Simulation summary

Crystal & Symmetry & Method & Result \\
\hline
Au4 Ba2 Mg1 Sb3 & No. 115 & r2SCAN+rVV10 & free-carrier plasma energy without interband screening 3.49 eV; lowest bare plasma energy over all polarisations 2.71 eV; lowest plasmon energy ħω_pl 11.53 eV; solar absorptance at zero transmittance 48 %; visible light transmittance of a 10 nm film 24 %; hyperbolic window width 0.00 eV \\
Sr1 Y1 Zn4 & No. 191 & r2SCAN meta-GGA & free-carrier plasma energy without interband screening 3.97 eV; lowest bare plasma energy over all polarisations 2.78 eV; lowest plasmon energy ħω_pl 11.88 eV; plasmonic FOM (−Re ε/Im ε) at 633 nm 0.34; solar absorptance at zero transmittance 43 %; visible light transmittance of a 10 nm film 37 % \\
Co1 Zn4 & No. 139 & r2SCAN meta-GGA & free-carrier plasma energy without interband screening 5.77 eV; lowest bare plasma energy over all polarisations 4.19 eV; lowest plasmon energy ħω_pl 13.13 eV; plasmonic FOM (−Re ε/Im ε) at 633 nm 0.20; solar absorptance at zero transmittance 33 %; visible light transmittance of a 10 nm film 17 % \\
Cs1 Ir2 Sb2 & No. 139 & r2SCAN+rVV10 & free-carrier plasma energy without interband screening 3.12 eV; lowest bare plasma energy over all polarisations 1.76 eV; lowest plasmon energy ħω_pl 0.83 eV; extent of the optically clear region above the plasmon energy 0.00 eV; solar absorptance at zero transmittance 61 %; visible light transmittance of a 10 nm film 30 % \\
Cu6 La2 P5 & No. 139 & r2SCAN meta-GGA & free-carrier plasma energy without interband screening 3.73 eV; lowest bare plasma energy over all polarisations 3.67 eV; lowest plasmon energy ħω_pl 15.67 eV; solar absorptance at zero transmittance 48 %; visible light transmittance of a 10 nm film 42 %; hyperbolic window width 0.00 eV \\
SrAgAu & Pnma & r2SCAN meta-GGA & free-carrier plasma energy without interband screening 4.31 eV; lowest bare plasma energy over all polarisations 3.78 eV; lowest plasmon energy ħω_pl 7.13 eV; plasmonic FOM (−Re ε/Im ε) at 633 nm 0.17; solar absorptance at zero transmittance 40 %; visible light transmittance of a 10 nm film 29 % \\
RbAg2Br6 & C2/m & r2SCAN+rVV10 & free-carrier plasma energy without interband screening 1.91 eV; lowest bare plasma energy over all polarisations 0.04 eV; lowest plasmon energy ħω_pl 2.11 eV; interband transition threshold 1.03 eV; extent of the optically clear region above the plasmon energy 2.09 eV; solar absorptance at zero transmittance 76 % \\
Bi3 In4 & No. 148 & r2SCAN+rVV10 & free-carrier plasma energy without interband screening 4.42 eV; lowest bare plasma energy over all polarisations 3.47 eV; lowest plasmon energy ħω_pl 12.26 eV; plasmonic FOM (−Re ε/Im ε) at 633 nm 0.63; solar absorptance at zero transmittance 25 %; visible light transmittance of a 10 nm film 13 % \\